First-principles data

* CoMnO$_{4}$ (space group P2/m): r2SCAN+U+rVV10 m* of holes at 10° from the a-axis 2.3 m₀, hole mass along the b-axis 3.1 m₀, effective mass of holes at 10° to the ab-plane normal 4.9 m₀
* Ba$_{3}$Ti$_{2}$O$_{7}$ (space group Fmm2): DFT (r2SCAN) hole effective mass along [100] 4.0 m₀, m*$_{h}$,∥c 4.1 m₀, hole mass along the b-axis 9.6 m₀
* Li$_{2}$FeGeO$_{4}$ (space group Pmn2$_{1}$): r2SCAN+U hole mass along the b-axis 24 m₀
* CaCoFeF$_{6}$ (space group P4$_{2}$nm): r2SCAN+U m*$_{h}$,∥c 35 m₀
* LuHPo (space group P$\bar{6}$m2): DFT (r2SCAN) in-plane (ab) hole effective mass 0.18 m₀, m*$_{h}$,∥c 0.89 m₀
* Cu$_{3}$P$_{2}$Se$_{8}$ (space group P$\bar{3}$m1): r2SCAN+rVV10 in-plane (ab) hole effective mass 1.6 m₀, m*$_{h}$,∥c 2.6 m₀
* GeWF$_{6}$ (space group R$\bar{3}$): r2SCAN+U in-plane (ab) hole effective mass 7.8 m₀, m*$_{h}$,∥c 13 m₀
* FrNiPS$_{4}$ (space group I4/mcm): r2SCAN+rVV10 in-plane (ab) hole effective mass 31 m₀, m*$_{h}$,∥c 1.9 m₀
* LiMn(HPO4)2 (space group P21212): r2SCAN+U hole mass along the b-axis 1.7 m₀, hole effective mass along [100] 1.8 m₀, m*$_{h}$,∥c 3.8 m₀
* Rb$_{2}$PoBr$_{2}$Cl$_{4}$ (space group I4/m): r2SCAN+rVV10 in-plane (ab) hole effective mass 3.2 m₀, m*$_{h}$,∥c 0.92 m₀
* Ca$_{3}$SnSe$_{4}$ (space group Cmmm): r2SCAN+rVV10 hole effective mass along [100] 0.45 m₀, m*$_{h}$,∥c 1.0 m₀, hole mass along the b-axis 4.7 m₀
* C$_{10}$H$_{16}$O$_{2}$ (space group P2$_{1}$): r2SCAN+rVV10 hole mass along the b-axis 9.5 m₀, hole effective mass at 4 degrees from the crystallographic c direction 12 m₀
* Tl$_{3}$SrMn$_{2}$Cl$_{9}$ (space group P$\bar{3}$m1): r2SCAN+U+rVV10 in-plane (ab) hole effective mass 5.6 m₀
* C4H2Cl2N2 (space group P21/c): r2SCAN+rVV10 hole effective mass at 13° from [101] 6.3 m₀, hole mass along the b-axis 11 m₀, hole effective mass at 18° from [10$\bar{1}$] 21 m₀
* BaZrSe$_{2}$S (space group P4/mmm): r2SCAN+rVV10 in-plane (ab) hole effective mass 0.78 m₀, m*$_{h}$,∥c 1.0 m₀
* Cu5PSe4Cl2 (space group Amm2): DFT (r2SCAN) hole mass along the b-axis 0.74 m₀, m*$_{h}$,∥c 2.4 m₀, hole effective mass along [100] 6.5 m₀
* YAuOS (space group P2221): DFT (r2SCAN) m*$_{h}$,∥c 0.98 m₀, hole effective mass along [100] 1.1 m₀, hole mass along the b-axis 3.3 m₀
* Zn$_{2}$As$_{2}$O$_{7}$ (space group C2/c): DFT (r2SCAN) hole mass along the b-axis 1.1 m₀, hole effective mass at 4° from [10$\bar{1}$] 1.7 m₀, effective mass of holes at 28° to the ab-plane normal 20 m₀
* Ag$_{2}$TiO$_{3}$ (space group C2/c): DFT (r2SCAN) hole effective mass at 4 degrees from the crystallographic c direction 2.2 m₀, m$_{h}$ at 4° to the (100) plane normal 7.3 m₀, hole mass along the b-axis 7.7 m₀
* SrO (space group P6$_{3}$/mmc): DFT (r2SCAN) in-plane (ab) hole effective mass 2.8 m₀, m*$_{h}$,∥c 0.69 m₀
* Rb$_{5}$PuO$_{6}$ (space group C2/m): DFT (r2SCAN) hole effective mass at 3° from [101] 3.9 m₀, hole mass along the b-axis 5.0 m₀, hole effective mass at 5° from [10$\bar{1}$] 7.4 m₀
* Ba2ScO3Br (space group P4/nmm): DFT (r2SCAN) in-plane (ab) hole effective mass 1.7 m₀
* V4Rh5Sb5 (space group I-4): DFT (r2SCAN) in-plane (ab) hole effective mass 3.7 m₀, m*$_{h}$,∥c 0.99 m₀
* CuAsO$_{4}$ (space group I4$_{1}$md): DFT (r2SCAN) in-plane (ab) hole effective mass 1.4 m₀, m*$_{h}$,∥c 6.5 m₀
* C$_{2}$H$_{6}$O$_{6}$S$_{2}$Zn (space group Cc): r2SCAN+rVV10 m* of holes at 2° from the a-axis 1.6 m₀, effective mass of holes at 2° to the ab-plane normal 32 m₀, hole mass along the b-axis 46 m₀
* Co$_{3}$(AsO$_{4}$)$_{2}$ (space group P2$_{1}$/c): r2SCAN+U m* of holes at 8° from the a-axis 3.2 m₀, effective mass of holes at 8° to the ab-plane normal 6.3 m₀, hole mass along the b-axis 20 m₀
* YCuOS (space group P2$_{1}$): DFT (r2SCAN) hole mass along the b-axis 1.5 m₀, m* of holes at 2° from the a-axis 1.7 m₀, effective mass of holes at 2° to the ab-plane normal 7.9 m₀
* C26H32N10NiS2 (space group P-1): r2SCAN+rVV10 hole effective mass at 11° from [1$\bar{1}$$\bar{1}$] 46 m₀
* KCdPO$_{4}$ (space group Cmcm): DFT (r2SCAN) m*$_{h}$,∥c 1.6 m₀, hole mass along the b-axis 1.9 m₀, hole effective mass along [100] 4.1 m₀
* Rb(H$_{2}$SeO$_{3}$)(HSeO$_{3}$) (space group P2$_{1}$2$_{1}$2$_{1}$): DFT (r2SCAN) hole effective mass along [100] 3.7 m₀, hole mass along the b-axis 5.8 m₀
* Ba$_{2}$PrRuO$_{6}$ (space group C2/m): DFT (r2SCAN) hole mass along the b-axis 2.0 m₀, m*$_{h}$,∥c 2.3 m₀, effective mass of holes normal to the (100) plane 33 m₀
* LiHgInF$_{6}$ (space group P4$_{2}$nm): DFT (r2SCAN) in-plane (ab) hole effective mass 1.6 m₀